We ran MACE-MPA-0 (machine-learned potential) on ZrWN (P31m) and found that its conventional cell volume (9 atoms) is 126.5 Å³ and its volume per atom is 14.06 Å³. We ran MACE-MPA-0 (machine-learned potential) on MnFe2Al3 (Cmmm) and found that its cell volume V (Z = 2) is 146.5 Å³. We ran r²SCANh on defect chalcopyrite HgGa2Se4 (I-4) and found that its unit cell volume is 364.0 Å³, its number of atoms in the cell is 14 and its volume per atom is 26.00 Å³. We ran PBEsol on CsRb4I5 (R-3m) and found that its unit cell volume (hexagonal axes) is 1496 Å³ and its number of atoms in the cell is 30.